First-principles data

According to r²SCAN, Ge2N in P-3, no. 147 has a volume of 17.0 Å³ per atom.
At the r²SCAN level, intermetallic Y3In4 in R-3, no. 148 shows a shear modulus of 20.9 GPa, a Young's modulus of 56.4 GPa, a Poisson ratio of 0.35, a density of 6.58 g/cm³, a hydrostatic bulk modulus of 60.7 GPa and a universal anisotropy index of 2.0.
At the r²SCAN level, Y2Sc2CSb2 in I4/mmm shows a band centre from the Fermi level (filled shells, Sb 5s) of -10.16 eV, an electrons per atom (filled shells, Sb 5p) of 3.9 and a band centre from the Fermi level (filled shells, Sb 5p) of -3.41 eV.
According to HSE06, tantalum niobium telluride (Ta2Nb3Te4) in Cm, no. 8 has a calculated band gap of 0.00 eV.
According to r²SCAN, PtIn2 in contact with Si (111) has an interface energy of 0.65 J/m².
According to r²SCAN, magnesium scandium aluminum oxide (MgSc4Al6O16) in Cm, no. 8 has a density of 3.46 g/cm³, an energy above competing phases of 75 meV/atom and a cohesive energy of 6.56 eV/atom.
At the r²SCAN level, intermetallic Pt12GaSn3 in P4/mmm, no. 123 shows a lattice constant a of 4.000 Å and a lattice constant c of 15.96 Å.
At the r²SCAN + SOC level, lithium thallium zinc bromide (Li3Tl3ZnBr8) in R-3m, no. 166 shows a valence spin splitting of 0.00 meV, a valence spin splitting coefficient α of 0.00 eV Å, a conduction spin splitting of 0.00 meV and a conduction spin splitting coefficient α of 0.00 eV Å.
According to r²SCAN+rVV10, Gd(SH)2Cl in P21/m has a magnetisation of 0.78 T.
At the r²SCAN level, ordered Sr0.5Ca0.5Zn in Amm2, no. 38 shows a bulk modulus of 30 GPa.
At the r²SCAN level, calcium copper gold arsenide (Ca2Cu4AuAs3) in P-4m2, no. 115 shows a mean Bader basin volume (Ca) of 13.7 Å³, a mean Bader basin volume (Cu) of 14.4 Å³, a mean Bader basin volume (Au) of 22.8 Å³ and a mean Bader basin volume (As) of 23.0 Å³.
At the r²SCAN+U level, SnV2P4O14 in P1, no. 1 shows a mean electron effective mass of 16.00 electron masses.
At the r²SCAN+rVV10 level, C10H9N in P2_1/c, no. 14 shows a mean Bader charge (C) of 0.08 e, a mean Bader charge (H) of 0.06 e and a mean Bader charge (N) of -1.29 e.
At the EAM (force field) level, intermetallic Fe2Pd2Ni3 in C2/m, no. 12 (+1.6% biaxial strain in the (001) plane) shows an energy relative to the unstrained cell of 2.854 meV/atom and a mean in-plane stress, positive in tension of 2.110 GPa.
According to r²SCAN+U+rVV10 shifted to the HSE06 gap, Cd3CoCl8 in R-3m has a refractive index at long wavelengths of 1.84, an electronic permittivity of 3.38, a refractive index at 589 nm of 1.87, a birefringence at long wavelengths of 0.049, a birefringence at 589 nm of 0.053 and a Abbe number of 39.
According to r²SCAN + SOC, electrons in gallium rhodium sulfide (GaRhS3) in Pnma, no. 62 has a highest power factor over relaxation time (300 K) of 27 ×10¹⁰ W/(m K² s), a highest power factor over relaxation time (600 K) of 50 ×10¹⁰ W/(m K² s) and a highest power factor over relaxation time (900 K) of 58 ×10¹⁰ W/(m K² s).
At the r²SCAN+DMFT at 600 K with a fixed double counting, paramagnetic level, magnesium titanium vanadium nitride (Mg4Ti3VN8) in R-3m, no. 166 (double counting: fixed, bands: r2scan, kelvin: 600) shows a paramagnet's gap by DMFT of 0.0 eV, a paramagnet's largest lasting local moment along one axis by DMFT of 0.61 μB and a largest instantaneous local moment along one axis by DMFT of 1.68 μB.
According to r²SCAN, neptunium cobalt boride (NpCo2B6) in Immm, no. 71 has a net magnetic moment of 0.00 μB per atom.
At the HSE06+D3 level, C14H4S12 in P-1, no. 2 shows a lattice constant a of 6.332 Å, a lattice constant b of 6.522 Å, a lattice constant c of 12.27 Å, a density of 1.906 g/cm³, a mean distance to the nearest neighbour of 1.432 Å and a shortest distance from C to its first shell of neighbours of 1.083 Å.
According to r²SCAN+D3(BJ), InSb5Te9 in P3m1, no. 156 has a shear modulus (Hill average) of 13.20 GPa, a Young's modulus (Hill average) of 34.60 GPa, an elastic constant C11 of 67.70 GPa, an elastic constant C12 of 27.40 GPa, an elastic constant C13 of 18.23 GPa and an elastic constant C33 of 32.73 GPa.
According to r²SCAN, AlGaIn4P2As4 in P1, no. 1 has a volume of 25.5 Å³ per atom.
According to r²SCAN, intermetallic Co5Ga in P-62m, no. 189 has a net magnetic moment of 1.44 μB per atom.
At the r²SCAN level, intermetallic FrKAu2 in Amm2, no. 38 shows a distance to the next valence band of 2.44 eV.
At the HSE06 level, the B_C defect in 4H-SiC shows a transition level above valence band (+1/0) of 0.09 eV, a transition level below conduction band (+1/0) of 3.05 eV, a transition level above valence band (0/-1) of 0.60 eV and a transition level below conduction band (0/-1) of 2.54 eV. Measurements on SiC (4H, P63mc) find a defect level above the valence band of 280 meV (for B, acceptor, hexagonal site) and a defect level above the valence band of 300 meV (for B, acceptor, shallowest level).
At the r²SCAN+U level, Cr3BO6 in Pnma (at 300 K) shows a lattice thermal conductivity (a) of 34 W/(m K), a lattice thermal conductivity (b) of 35 W/(m K) and a lattice thermal conductivity (c) of 35 W/(m K).
According to r²SCAN, intermetallic Mg12InSn3 in P4/mmm, no. 123 has a permittivity at 633 nm (ε1) of -22 and a permittivity at 633 nm (ε2) of 44.
According to r²SCAN+rVV10, a-Si0.64Zn0.24Ti0.12O1.76 (remark: a learned potential made the glass) has an electronic dielectric constant of 2.63 and a static dielectric constant of 6.57.
At the HSE06 level, the (010) facet of Fe2ScYCGe2 in Cm, no. 8 (7.7 Å film) shows a density of states within about 0.2 eV of the Fermi level of 0.327 states/eV per atom, a spin polarisation near the Fermi level of 25.84 % and a largest spin moment on one atom of 2.230 μB.
According to r²SCAN+rVV10, GeBi2Te4 in R-3m, no. 166 (-0.5% uniaxial strain along [0001]) has a lowest optical phonon at the zone centre (negative if imaginary) of 29.57 cm⁻¹.
At the r²SCAN+rVV10 level, C22H13BrO3 in P-1, no. 2 shows a nearest neighbours (C–H) of 1.08 Å, a nearest neighbours (C–O) of 1.22 Å, a nearest neighbours (C–C) of 1.35 Å and a nearest neighbours (C–Br) of 1.89 Å.
According to r²SCAN, CrB-type ZrAl in Cmcm has a root mean square Fermi speed of 0.51 ×10⁶ m/s, a coupling weighted logarithmic mean phonon energy of 17 meV, a coupling weighted root mean square phonon energy of 21 meV, a lambda times mean square phonon energy of 190 meV², a phonon energy below which half of lambda lies of 16 meV and a highest phonon energy of 49 meV.
At the HSE06 level, the (101) facet of ordered AgGa0.5Al0.5S2 in I-4, no. 82 (S-terminated, with Al beneath, from the bulk band edges) shows a surface electron affinity of 4.09 eV.